Computed values

## Y3Ru (#62)
r2SCAN results
SC gap: 0.016 meV
superconducting London penetration depth: 130 nm
coherence length: 2300 nm
renormalized Sommerfeld coefficient γ0(1 + λep): 7.9 mJ/(K² mol of formula units)
N(EF) for both spins: 0.61 per eV per atom
Drude plasma frequency: 1.8 eV

## LaRh3As (#107)
r2SCAN results
free-carrier plasma frequency: 3.23 eV
vF,rms: 3.70 ×10⁵ m/s
ρ·λ: 18.2 ×10⁻¹⁶ Ω m²
minimum unscreened plasma frequency: 3.12 eV
maximum plasma energy ħω_p: 3.44 eV
ρ × λ (best axis): 17.0 ×10⁻¹⁶ Ω m²

## NaGdSe2 (R-3m)
PBEsol results
cell parameter a: 4.132 angstrom
unit-cell edge length c: 20.62 angstrom
expt.: a = 4.166, c = 20.82 Å (α-NaFeO2 type, hexagonal axes)

## Hf4S4SeTe3 (#156), oxygen-on-sulfur substitution (site 2 of 4), 1 in 12
r2SCAN+D3(BJ) results
remark: doubtful
substitutional energy: -1.93 eV

## CrSnGeO6(100) surface (#102), terminated by 2 O, with O beneath
r2SCAN+U results
γ_surf: 1.21 J/m²

## BaAu2P4 (#70), at 6 GPa
CAM-B3LYP results
calculated Eg^dir: 3.760 eV

## monoclinic WO3(10-2) surface (#14), W-terminated, with O beneath
r2SCAN results
γ_surf: 0.83 J/m²

## SrVAsO6 (#163), hole transport
r2SCAN + spin-orbit coupling results
remark: The holes are so heavy that they may hop rather than move in bands, which the calculation assumes
Seebeck coefficient α for a doping density of 1e+18/cm³ at 600 K: 852 uV/K
Seebeck coefficient α for a doping density of 1e+19/cm³ at 600 K: 653 uV/K
Seebeck coefficient α for a doping density of 1e+20/cm³ at 600 K: 455 uV/K
Seebeck coefficient α for a doping density of 1e+21/cm³ at 600 K: 259 uV/K